Simulation summary

## ZnBeS2 (space group Pna21)
DFT-r2SCAN results
volume of the conventional unit cell (16 atoms): 269.3 Å³
volume per atom: 16.83 Å³